Computed values

crystal; space group; functional; result
Na2PbHfTe4; P2/m; r2SCAN + spin-orbit coupling; "valence spin splitting 0.00 meV; valence spin splitting coefficient α 0.00 eV Å; conduction spin splitting 0.00 meV; conduction spin splitting coefficient α 0.00 eV Å"
strontium trisulfide; Aea2; r2SCAN + spin-orbit coupling; "valence spin splitting 0.00 meV; conduction spin splitting 0.00 meV"
Ag6W3O8(TeO3)4; C2/c; r2SCAN + spin-orbit coupling; "valence spin splitting 0.00 meV; valence spin splitting coefficient α 0.00 eV Å; conduction spin splitting 0.00 meV; conduction spin splitting coefficient α 0.00 eV Å"
Y2O3; Pbca; r2SCAN + spin-orbit coupling; "valence spin splitting 0.00 meV; valence spin splitting coefficient α 0.00 eV Å; conduction spin splitting 0.00 meV; conduction spin splitting coefficient α 0.00 eV Å"
CaAlPaO5; C2/c; r2SCAN + spin-orbit coupling; "valence spin splitting 0.00 meV; valence spin splitting coefficient α 0.00 eV Å; conduction spin splitting 0.00 meV; conduction spin splitting coefficient α 0.00 eV Å"
RbSrSbCl6; P312; r2SCAN + spin-orbit coupling; "valence spin splitting 0.00 meV; conduction spin splitting 220 meV"
CsSr2Cl5; Immm; r2SCAN + spin-orbit coupling; "valence spin splitting 0.00 meV; valence spin splitting coefficient α 0.00 eV Å; conduction spin splitting 0.00 meV; conduction spin splitting coefficient α 0.00 eV Å"
RbRhS2; R-3m; r2SCAN + spin-orbit coupling; "valence spin splitting 0.00 meV; valence spin splitting coefficient α 0.00 eV Å; conduction spin splitting 0.00 meV; conduction spin splitting coefficient α 0.00 eV Å"
Sr3HfGe2O9; P-3m1; r2SCAN + spin-orbit coupling; "valence spin splitting 0.00 meV; valence spin splitting coefficient α 0.00 eV Å; conduction spin splitting 0.00 meV; conduction spin splitting coefficient α 0.00 eV Å"
Ag2PbF4; I41/amd; r2SCAN + spin-orbit coupling; "valence spin splitting 0.00 meV; valence spin splitting coefficient α 0.00 eV Å; conduction spin splitting 0.00 meV; conduction spin splitting coefficient α 0.00 eV Å"
La3NbO7; C222_1; r2SCAN + spin-orbit coupling; "valence spin splitting 3 meV; conduction spin splitting 0.00 meV; conduction spin splitting coefficient α 0.10 eV Å"
C10H18CdN4O8; C2/m; r2SCAN + spin-orbit coupling; "valence spin splitting 0.00 meV; valence spin splitting coefficient α 0.00 eV Å; conduction spin splitting 0.00 meV; conduction spin splitting coefficient α 0.00 eV Å"